Simulation summary

Formula & Symmetry & System & Functional & Result \\
\hline
GaTi$_{3}$Ge$_{3}$TaO$_{16}$ & Cmmm & - & r2SCAN meta-GGA & elastic shear modulus 126 GPa; elastic modulus 322 GPa \\
ordered Sr$_{0.375}$Ca$_{0.625}$Te & R-3m & - & r2SCAN+rVV10 & atomic volume 33.8 Å^3/atom \\
Ba6BiAs2Br3 & C2/m & - & r2SCAN+rVV10 & computed lowest direct bandgap 0.85 eV; computed band gap in the presence of spin-orbit coupling 0.59 eV \\
niobium tin carbide MAX phase & P6$_{3}$/mmc & - & linear response in r2SCAN & e-ph coupling parameter λ from the r²SCAN meta-GGA 0.47 \\
Cs$_{4}$(O$_{2}$)$_{6}$Cl & Im-3 & - & r2SCAN meta-GGA & electric field gradient V$_{zz}$ at Cs 4.33 ×10²¹ V/m²; Cs quadrupolar asymmetry parameter η$_{Q}$ 0.00; absolute value of eQV_zz/h at the cesium nucleus 0.359 MHz; highest ν$_{NQR}$(Cs) 0.077 MHz; electric field gradient V$_{zz}$ at Cl 0.00 ×10²¹ V/m²; electric field gradient V$_{zz}$ at O 18.3 ×10²¹ V/m² \\
HgP$_{2}$ & Cm & (11-20) slab, 6.7-Å-thick slab & HISS+SOC & surface IP 5.07 eV \\
LiTlPb$_{2}$Br$_{6}$ & R3 & - & r2SCAN+rVV10 & in-plane (ab) electron effective mass 1.1 m₀; electron mass parallel to the c-axis 1.2 m₀ \\
LaNi4Zn & P-6m2 & - & r2SCAN meta-GGA & 5d-projected electron count per La site in the occupied bands 2.6; lanthanum 5d band centre (filled states only, Fermi level at zero) -2.86 eV; 4f-projected electron count per La site in the occupied bands 0.2; lanthanum 4f band centre (filled states only, Fermi level at zero) -1.79 eV; 3d-projected electron count per Ni site in the occupied bands 8.9; nickel 3d band centre (filled states only, Fermi level at zero) -1.71 eV \\